First-principles data

Compound  Space group  Theory  Result
MgCd2HgSSe3  Pm  B3PW91  cell volume V 221.8 Å³; number of atoms in the cell 8
Li2Si2O5  Ccc2, no. 37  r2SCAN  cell volume V (36 atoms) 406.1 Å³